Computed values

When W2S3Te (space group C2/m) is calculated with PET-OMAD-S+D3(BJ) (machine-learned potential), the bulk modulus B0 is 75 GPa. We ran r²SCAN on AgNa4AsSe (space group Imma, orthorhombic) and found that its bulk modulus B0 is 30 GPa. We ran r²SCAN on In11NiLa3 (space group P4/mmm, tetragonal) and found that its bulk modulus B0 is 60 GPa. We ran r²SCAN+rVV10 on GaAg2GeTe4 (space group I-4, tetragonal) and found that its bulk modulus B0 is 45 GPa. We ran r²SCAN on Bi6O8S (space group R-3, rhombohedral) and found that its bulk modulus B0 is 18 GPa. We ran r²SCAN on Ca2SBr2 (space group R-3m, rhombohedral) and found that its bulk modulus B0 is 16 GPa. When Sn3Cd3S4Se2 (space group P3m1, trigonal) is calculated with PBEsol, the bulk modulus B0 is 69 GPa. We ran PBEsol on Ta2W (space group I4/mmm) and found that its bulk modulus B0 is 240 GPa.